Simulation summary

hexagonal Pd2Ge [P-62m]
functional: PBEsol, harmonic
edge ratio ν<sub>high</sub>/ν<sub>low</sub> of the lowest-frequency vibrational band gap calculated with PBEsol (1 if no gap opens): 1.1
PBEsol zero-point energy: 27.0 meV/atom
phonon entropy at 298 K calculated with the PBEsol functional: 111.9 J/(mol K)

La2SnSe4 [I-42d], element: Sn
functional: PBEsol, harmonic
edge ratio ν<sub>high</sub>/ν<sub>low</sub> of the lowest-frequency vibrational band gap calculated with PBEsol (1 if no gap opens): 1
PBEsol zero-point energy: 19.9 meV/atom
phonon entropy at 298 K calculated with the PBEsol functional: 308.7 J/(mol K)
phonon band centre of the Sn sublattice (DFT-PBEsol): 60 cm⁻¹
mean force constant of Sn (PBEsol): 32 N/m
DFT-PBEsol per-axis ⟨u²⟩^(1/2) of Sn at T = 0 K: 0.0542 Å

Cd<sub>3</sub>Pr [Fm-3m]
functional: PBEsol, harmonic
edge ratio ν<sub>high</sub>/ν<sub>low</sub> of the lowest-frequency vibrational band gap calculated with PBEsol (1 if no gap opens): 1
PBEsol zero-point energy: 17.3 meV/atom
phonon entropy at 298 K calculated with the PBEsol functional: 190.4 J/(mol K)

LiNi<sub>2</sub>P<sub>2</sub> [I4/mmm]
functional: PBEsol, harmonic
edge ratio ν<sub>high</sub>/ν<sub>low</sub> of the lowest-frequency vibrational band gap calculated with PBEsol (1 if no gap opens): 1.26
PBEsol zero-point energy: 46.9 meV/atom
phonon entropy at 298 K calculated with the PBEsol functional: 121.0 J/(mol K)
constant-volume heat capacity at 298 K (PBEsol, harmonic approximation): 109.0 J/(mol K)